Simulation summary

Compound; Space group; Functional; Remark; Ratio of bulk modulus to shear modulus; Longitudinal wave velocity [km/s]; Sound velocity v_T (shear mode) [km/s]; Debye velocity [km/s]; Debye temperature [K]; κ_min [W m⁻¹ K⁻¹]
orthorhombic Pd-Ag-Zn compound Pd4AgZn3; Pmmm; r2SCAN; metallic, and in good metals electrons carry most of the heat; 3.28; 4.54; 2.11; 2.38; 290; 0.82